Computed values

formula & symmetry & method & remark & result \\
\hline
stannite BeCu2SnSe4 & I-42m & PBEsol & - & unit cell volume 337.1 Å³; number of formula units Z 2 \\
BaCa$_2$As$_2$ & P$\bar{3}$m1 & r2SCAN & - & unit cell volume 164.7 Å³; number of atoms in the cell 5; volume per atom 32.94 Å³ \\
Mg2ZnO3 & P-3m1 & PBEsol & - & unit cell volume (Z = 1) 56.83 Å³ \\
Cu$_2$Ga$_2$SSe$_3$ & C2 & AM05 & - & unit cell volume 341.4 Å³; number of formula units Z 2; volume per atom 21.34 Å³ \\
8H-ZnS & - & PBEsol & - & unit cell volume 307.4 Å³; number of formula units Z 8 \\
rocksalt SnTe & - & r2SCAN & - & unit cell volume 258.3 Å³; number of atoms in the cell 8; volume per atom 32.29 Å³ \\
YNi3Mn4O12 & Im-3 & r2SCAN & - & unit cell volume 380.8 Å³; number of formula units Z 2 \\
W2SeSO8 & Cm & HISS & - & unit cell volume 314.9 Å³; number of atoms in the cell 24; volume per atom 13.12 Å³ \\
GaAlO$_3$ & Pna2$_1$ & HSE06 & - & unit cell volume 384.0 Å³; number of atoms in the cell 40 \\
Mn$_2$PtNi$_5$ & Pmmm & PET-OMat-S (machine-learned potential) & - & unit cell volume (8 atoms) 95.45 Å³ \\
RuVO$_4$ & Cmmm & PBEsol & - & unit cell volume 118.7 Å³; number of atoms in the cell 12; volume per atom 9.890 Å³ \\
Sn3GeSi2N8 & Pm & PBE & - & unit cell volume 193.6 Å³; number of formula units Z 1 \\
ordered Mg$_{0.8}$Cd$_{0.2}$S & I$\bar{4}$m2 & SevenNet-0 (machine-learned potential) & - & unit cell volume 474.3 Å³; number of atoms in the cell 20 \\
BaCaMnCoO5 & I4/mmm & PBEsol & doubtful & unit cell volume 422.8 Å³; number of atoms in the cell 36 \\
Ta2Pd & P4/nmm & PET-OMat-S (machine-learned potential) & - & unit cell volume 103.3 Å³; number of formula units Z 2 \\
GeSi2 & Cm & PET-OMat-S (machine-learned potential) & - & unit cell volume (24 atoms) 555.7 Å³ \\
Li$_2$Ga$_2$Se$_3$S & C2 & PET-MAD-S 1.6+D3(BJ) (machine-learned potential) & - & unit cell volume 351.9 Å³; number of formula units Z 2 \\
ZnFe$_2$O$_4$ & Imma & PBEsol & - & unit cell volume 287.3 Å³; number of formula units Z 4 \\
MgPdF$_6$ & R$\bar{3}$ & r2SCAN & - & unit cell volume (hexagonal axes) 287.8 Å³; number of atoms in the cell 24 \\
Sr$_2$GdOsO$_6$ & P2$_1$/c & r2SCAN & - & unit cell volume 281.4 Å³; number of atoms in the cell 20 \\
TaAl3 & Pm-3m & SCAN & - & unit cell volume (4 atoms) 62.20 Å³ \\
CdSnSb$_2$ & I$\bar{4}$2d & PET-MAD-S 1.6 (machine-learned potential) & - & unit cell volume 558.1 Å³; number of formula units Z 4; volume per atom 34.88 Å³ \\
TiMoN & P4/nmm & r2SCAN & - & unit cell volume 70.74 Å³; number of formula units Z 2 \\
PbZnSn$_2$Se$_4$ & Pmmm & r2SCAN & - & unit cell volume (Z = 1) 205.0 Å³ \\
SnO2 & Cmmm & HSE06 & - & unit cell volume 236.2 Å³; number of formula units Z 6 \\
LiSbS2 & P21/m & r2SCAN+rVV10 & - & unit cell volume 180.2 Å³; number of atoms in the cell 8 \\
SnGe$_2$Si$_2$ & Cm & r2SCAN & - & unit cell volume 475.5 Å³; number of formula units Z 4 \\
Ba$_8$Ca$_2$V$_6$O$_{25}$ & P3 & r2SCAN & - & unit cell volume (41 atoms) 690.4 Å³ \\
Sc$_8$Se$_7$S$_5$ & C2 & r2SCAN & - & unit cell volume 919.5 Å³; number of formula units Z 2 \\
Al3P2N & I-4m2 & PBEsol & - & unit cell volume 197.2 Å³; number of formula units Z 2 \\
Sc$_5$InN$_6$ & P4/mmm & vdW-DF-cx & - & unit cell volume 138.9 Å³; number of atoms in the cell 12; volume per atom 11.58 Å³ \\
PtAuPdCu$_3$ & I4/mmm & PET-OMat-S (machine-learned potential) & - & unit cell volume (Z = 4) 337.6 Å³; volume per atom 14.07 Å³ \\